DFT results

compound, space group, functional, result
ordered Si₀.₅Ge₂.₅N₄, Pm, r²SCAN, conventional cell volume 168.2 Å³; number of atoms in the cell 14; volume per atom 12.02 Å³
ordered LaZn₂Al₀.₅Ga₁.₅, C222, PBEsol, conventional cell volume 380.7 Å³; number of atoms in the cell 20
MgCaGe, P4/nmm, HSE06, conventional cell volume (Z = 2) 142.9 Å³
AuAsO₃, C2/c, SevenNet-0 (machine-learned potential), conventional cell volume (40 atoms) 818.4 Å³